Simulation summary

With DFT-r2SCAN, we obtain for Mg2InAsN4 in Pmn21 a cell volume V (Z = 2) of 204.3 Å³.
Calculations on orthorhombic CaRuAl in Imma, No. 74 with DFT-r2SCAN yield a cell volume V of 224.8 Å³ and a number of atoms in the cell of 12.